- In8AuAg3 [Pm-3m]: r2SCAN (remark: metallic, and in good metals electrons carry most of the heat) K/G 2.98, longitudinal sound velocity 3.17 km s⁻¹, sound velocity vT (shear mode) 1.53 km s⁻¹, average sound speed v_avg 1.72 km s⁻¹, Debye temperature 177 K, minimum lattice thermal conductivity 0.42 W m-1 K-1
- C8H10K2N2Zn [C2/c]: r²SCAN+rVV10 K/G 2.14, longitudinal sound velocity 3.37 km s⁻¹, sound velocity vT (shear mode) 1.81 km s⁻¹, average sound speed v_avg 2.02 km s⁻¹, Debye temperature 255 K, minimum lattice thermal conductivity 0.70 W m-1 K-1